Computed values

compound; symmetry; method; remark; net magnetic moment [μB/atom]
Li2NiFeO4; P2/m, no. 10; r²SCAN+U; the magnetic order is undecided; 0.75
Co2TaSn; I4/mmm, no. 139; DFT-PBE; -; 0.36
Ca(BF4)F; C2/c, no. 15; DFT-PBE; -; 0.00
C28P10OCl6; P3, no. 143; r²SCAN+rVV10; -; 0.00